DFT results

Be13Si3B6C2 (I-43m, no. 217) was studied in DFT-r2SCAN, where its magnetic moment equals 0.00 μB/formula unit.
YGa (Cmcm, no. 63) was studied in DFT-r2SCAN, where its magnetic moment equals 0.25 μB per formula unit.
Within r2SCAN+rVV10, Hf2ZrO5S (P21/c) is found to have a magnetic moment of 0.00 μB/formula unit.
Hf3Si4AsTe (Cmcm) was studied in DFT-r2SCAN, where its magnetic moment per formula unit equals 0.00 μB.
RbTe3 (Cmcm, no. 63) was studied in r2SCAN+rVV10, where its total magnetic moment per formula unit equals 0.00 μB.
Within DFT-r2SCAN, LaZn3AlTi3O12 (R-3, no. 148) is found to have a net moment of 0.00 μB/formula unit.
Fe7RhNi2 (P3m1, no. 156) was studied in PBEsol+SOC (remark: doubtful; another spin order may be lower), where its total magnetic moment per formula unit equals 4.70 μB.
Within DFT-r2SCAN, Y5GaS4 (I4/m, no. 87) is found to have a magnetic moment per formula unit of 0.00 μB.
Within DFT-r2SCAN, Pb2InS2I (R3m, no. 160) is found to have a total magnetic moment of 0.00 μB/formula unit.
ZrCl2 (Pnma, no. 62) was studied in DFT-PBE, where its total spin moment per formula unit equals 0.00 μB.
Ba2UMnS5O (I4mm, no. 107) was studied in PBEsol+SOC (remark: another spin order may be lower), where its net magnetic moment equals 4.92 μB per formula unit.
Within r2SCAN+rVV10, Sc2SnTe (Cmcm, no. 63) is found to have a magnetic moment of 0.00 μB/formula unit.